Calculated properties

MACE-MPA-0 (machine-learned potential) predicts that AlGa2N4Sc (P4mm, #99) has a unit cell volume of 80.29 Å³ and a number of formula units Z of 1.
r2SCAN+U gives Ca2FeZrO6 (P21/c) a unit cell volume (Z = 2) of 237.0 Å³.